(100)-oriented Y5Al surface (space group P4/mmm, #123), terminated by a half layer of Y2Al over 3 Y | r²SCAN | surface energy: 1.17 J/m2
(010)-oriented PrRhSi2 surface (space group Cmcm, #63), terminated by Si over Pr | r²SCAN | surface energy: 1.61 J/m2
(10-2)-oriented FeNiSbAs surface (space group P21/m, #11) | r²SCAN | surface energy: 0.67 J/m2
(001)-oriented Sr3Ga2O6 surface (space group I4/mmm, #139), terminated by O over Sr | r²SCAN | surface energy: 0.75 J/m2
(11-20)-oriented KLuO2 surface (space group P63/mmc, #194), 6.7 Å thick film | r²SCAN | surface energy: 1.15 J/m2
(100)-oriented Y2TaIr2PtSb3 surface (space group I-4m2, #119) | r²SCAN | surface energy: 1.48 J/m2
Sc2Ti2CBi2 (space group I4/mmm), (001) surface, 14.9 Å film | PET-MAD-S 1.6 (machine-learned potential) | surface energy: 0.49 J/m2
(011)-oriented CaGaP surface (space group Pnma, #62) | r²SCAN | surface energy: 0.82 J/m2
(01-15)-oriented Hf2TiN2 surface (space group R-3m, #166) | r²SCAN | surface energy: 1.62 J/m2
Ta2C (space group Pnma), (100) surface, ending in Ta over C | r²SCAN | surface energy: 3.88 J/m2
MoO(SO4) (space group P-1, #2), (100) surface, terminated by S over O | r2SCAN+U | surface energy: 0.52 J/m2
BiZr4Te3 (space group P-6m2), (10-13) surface | r2SCAN+D4 | surface energy: 1.17 J/m2